[ensemble Monte Carlo (on r2SCAN's valleys corrected by HSE06)] AgCu2NbSe4 (P-42m): fall of the electrons' velocity between the field of its maximum and twice that field = 13 %, maximum drift velocity of electrons = 0.28 10⁷ cm/s, field at which electrons reach 90% of their maximum velocity = 54 kV/cm, electron mobility along the field by Monte Carlo = 71 cm²/(V s), mean energy of electrons at 100 kV/cm = 0.129 eV, mean velocity of electrons over their first 50 nm at 100 kV/cm = 0.31 10⁷ cm/s
[ensemble Monte Carlo (on r2SCAN's valleys corrected by HSE06)] Mg2ZnP2 (P3m1, No. 156) (remark: with couplings borrowed from higher states): fall of the electrons' velocity between the field of its maximum and twice that field = 20 %, maximum drift velocity of electrons = 1.23 10⁷ cm/s, field at which electrons reach 90% of their maximum velocity = 90 kV/cm, electron mobility along the field by Monte Carlo = 210 cm²/(V s), mean energy of electrons at 100 kV/cm = 0.117 eV, mean velocity of electrons over their first 50 nm at 100 kV/cm = 1.15 10⁷ cm/s